DFT results

Task: estimate the HSE06+SOC result for holes in Ba5Ti2N6 in P-1.
Answer: S at carrier concentration 1e+18 cm⁻³ and T = 900 K 778 μV/K, S at carrier concentration 1e+19 cm⁻³ and T = 900 K 580 μV/K, S at carrier concentration 1e+20 cm⁻³ and T = 900 K 381 μV/K and S at carrier concentration 1e+21 cm⁻³ and T = 900 K 181 μV/K

Q: What does r²SCAN give for HfZr6Ti in Amm2?
A: The atomic volume is 22.6 A^3/atom.

Task: estimate the r²SCAN result for monoclinic Ga$_4$Mg$_3$Zn in C2/m, no. 12.
Answer: minimum Ga–Ga interatomic distance 2.54 Å, shortest Zn–Ga bond length 2.57 Å, shortest Mg–Ga bond length 2.75 Å and shortest Mg–Zn bond length 2.78 Å

Task: estimate the r2SCAN+rVV10 shifted to the HSE06 gap result for orthorhombic GeLiNaSe$_3$ in Cmcm, no. 63.
Answer: theoretical offset of the absorption onset above the band gap 0.51 eV, absorption threshold for vertical transitions at α = 10 μm⁻¹ 3.22 eV, α$_{direct}$ at λ = 589 nm 3.6 per μm and maximum theoretical PV efficiency for a 0.5-micrometer-thick absorber (direct absorption only) 16.8 %